DFT results

We ran r²SCAN on orthorhombic intermetallic BaCaAu3 [Cmcm] and found that its states at Fermi level with spin-orbit coupling is 0.44 per eV per atom.
When a defect pair of Al-site Y and Al-site Li in aluminium nitride is calculated with HSE06 (remark: the host may rearrange around Li_Al–Y_Al(+1)), the transition level above valence band (+1/-1) is 1.13 eV and the transition level below conduction band (+1/-1) is 4.47 eV.
We ran r2SCAN+rVV10 on Ag(111) in contact with TiAl-terminated Ti3AlC(111) and found that its work of separation is 2.96 J/m², its work of adhesion (at most twice the metal's surface energy) is 2.48 J/m², its contact angle is 0 degrees and its spacing is 2.40 Å.
When orthorhombic iron cobalt boride FeCoB2 [Pmc21] is calculated with r²SCAN, the lead of parallel spins with both orders on one structure is -8.1 meV per magnetic atom, the change of the lead of parallel spins for each 1% more volume is -2.44 meV per magnetic atom, the size of the moments with parallel spins over that in the opposed order is 0.91 and the excess volume of parallel spins over the opposed order is -0.45 %.
When cubic beryllium zinc selenide Be3ZnSe4 [P-43m] (under an applied pressure of 7.5 GPa) is calculated with HSE06 (remark: without LO-TO splitting), the highest zone-center phonon is 612 cm⁻¹.
We ran PBEsol+D3 on TePCl [P3m1] and found that its bulk modulus is 44 GPa.
We ran HSE06 on ilmenite-type potassium metaantimonate (temperature: 300) and found that its lattice thermal conductivity along c at 300 K by the Boltzmann equation in HSE06 is 2.38 W/(m K).
We ran HSE06 on monoclinic intermetallic AlTa2W8 [C2/m] and found that its calculated band gap is 0.00 eV.
When BaNiRuP2 [I-4m2] is calculated with r2SCAN+SOC, the orbital moments (spins along c, P) is 0.002 μB, the orbital moments (spins along a, Ni) is 0.004 μB, the orbital moments (spins along a, Ru) is -0.002 μB and the orbital moments (spins along a, P) is 0.000 μB.
When orthorhombic intermetallic Tm3Mg2Al2 [Cmmm] is calculated with r²SCAN, the interband ε2 (3 eV) is 10 and the interband ε2 (5 eV) is 6.5.
We ran r²SCAN on the (010) face of gamma-copper divanadate (O-terminated, with O and Cu2O beneath) and found that its moment within spheres of topmost atoms (Cu) is 0.62 μB.
We ran r²SCAN on tetragonal ytterbium nickel germanide YbNi2Ge2 [I4/mmm] and found that its states at the Fermi level is 0.87 per eV per atom.
When FeNi2RhN [P4/mmm] is calculated with r²SCAN, the permittivity at 633 nm (ε1) is -1.8 and the permittivity at 633 nm (ε2) is 18.
When Ag2NiRhF8 [P2/m] (at 300 K) is calculated with r2SCAN+U, the frequency below which heat is carried in 100 nm grains (50%) is 52 cm-1 and the frequency below which heat is carried in 100 nm grains (90%) is 236 cm-1.
We ran r²SCAN on tetragonal intermetallic CrMnFe [I4mm] and found that its quadrupole coupling size (Mn) is 11.1 MHz, its highest NQR line (Mn) is 3.34 MHz, its field gradient Vzz (Fe) is -1.89 ×10²¹ V/m² and its field gradient's asymmetry (Fe) is 0.00.
We ran r2SCAN with HSE06 band edges on P-site O in tetragonal zinc indium tin phosphide ZnIn2SnP4 [I-42m] and found that its zero phonon line (hole capture at charge -1) is 0.80 eV, its relaxation energy (hole capture at charge -1) is 0.25 eV, its mean phonon energy (hole capture at charge -1) is 28 meV, its lower bound on the Huang Rhys factor (hole capture at charge -1) is 8.8, its classical barrier to nonradiative capture (hole capture at charge -1) is 0.31 eV and its emission peak if radiative (hole capture at charge -1) is 0.55 eV.